* tetragonal MgZnS$_{2}$ [P$\bar{4}$m2], substitutional Mn impurity at the Mg site ($\mathrm{Mn_{Mg}}$): r2SCAN with HSE06 band edges zero-phonon transition energy for electron capture by the q = +1 defect 3.26 eV, reorganization energy for electron capture by the q = +1 defect 0.40 eV, average phonon energy for electron capture in charge state +1 35 meV, free-to-bound emission peak (radiative electron capture, initial q = +1) 2.85 eV
* Cu3Ga3SiSe8 [P-4], Sn on Ga's site, site 2g at 0 0.5 0.74: r2SCAN with HSE06 band edges zero-phonon line for hole capture in charge state 0 1.33 eV, relaxation energy for hole capture in charge state 0 0.25 eV, average phonon energy ⟨ħω⟩ for hole trapping at a defect of charge 0 24 meV, HR factor S, lower limit (h⁺ capture, charge state 0) 10.1, classical nonradiative hole-trapping barrier (defect charge 0 before capture) 1.20 eV, free-to-bound emission peak (radiative hole capture, initial q = 0) 1.09 eV
* Ca2HfO4 [Pbam], interstitial Ca: r2SCAN with HSE06 band edges (remark: further charges may be stable) zero-phonon line for hole capture in charge state +1 4.47 eV, relaxation energy for hole capture in charge state +1 1.12 eV, average phonon energy ⟨ħω⟩ for hole trapping at a defect of charge +1 58 meV, classical nonradiative hole-trapping barrier (defect charge +1 before capture) 2.51 eV, free-to-bound emission peak (radiative hole capture, initial q = +1) 3.35 eV, emission FWHM at 300 K for hole capture in charge state +1 0.67 eV
* anti-Ruddlesden-Popper Ca$_{4}$Sb$_{2}$O, O vacancy ($\mathrm{V_{O}}$): r2SCAN+rVV10 with HSE06 band edges (remark: further charges may be stable) zero-phonon line for hole capture in charge state 0 1.00 eV, relaxation energy for hole capture in charge state 0 0.27 eV, average phonon energy ⟨ħω⟩ for hole trapping at a defect of charge 0 32 meV, HR factor S, lower limit (h⁺ capture, charge state 0) 8.3, classical nonradiative hole-trapping barrier (defect charge 0 before capture) 0.50 eV, free-to-bound emission peak (radiative hole capture, initial q = 0) 0.73 eV